We ran PBEsol on iron diindium tetrasulfide (101) (I-42m, #121) (film thickness 4.9 Å) and found that its magnetic moment is 0.57 μB per atom.
We ran r2SCAN on iron diffusing interstitially in bulk 2H-moly disulfide (q=0, unpaired electrons: 2) (remark: By the program's test, r2SCAN's top is a crossing of two electronic states, and not a smooth saddle; In r2SCAN, at the highest saddle, 1.0 electrons are in levels that lie above the host's conduction edge or under 0.15 eV below it, so they may be the host's, and the defect may not hold this charge there; this method missed its lab check) and found that its ΔEm for migration in the (0 0 1) plane is 0.63 eV.
We ran r2SCAN on InGa4 (Fmmm) and found that its In 5s partial density of states at the Fermi level per eV per In atom is 0.11, its In 5p partial density of states at the Fermi level per eV per In atom is 0.24, its Ga 4s partial density of states at the Fermi level per eV per Ga atom is 0.10 and its Ga 4p partial density of states at the Fermi level per eV per Ga atom is 0.23.
When Ni and W on each other's sites in WNiP (P-62m, #189) (charge: 0) is calculated with r2SCAN, the swap energy ΔE_swap for two nearby atoms is 0.87 eV.